DFT results

r2SCAN run on tetragonal BaMg₄Sn₃ (space group P4/mmm) finished: energy above hull (E_hull) = 0.0 meV atom⁻¹, cohesive energy Ec = 2.80 eV atom⁻¹, electronic density of states at the Fermi level N(EF) = 0.10 per eV per atom, unenhanced Sommerfeld coefficient γ = 1.84 mJ/(mol K²), crystal density = 4.37 g/cm3, E_form (SOC) = -0.466 eV atom⁻¹
PBEsol run on monoclinic HfPdSi (space group C2/m) finished: min. optical phonon freq. at Γ (imag. as negative) = 109.8 cm-1, direction-averaged CLTE at 300 K = 8.298 ppm/K, thermodynamic Grüneisen parameter γth at 300 K = 1.889, isobaric heat capacity at 300 K = 69.90 J/(mol K), S at 298.15 K = 93.69 J/(mol K)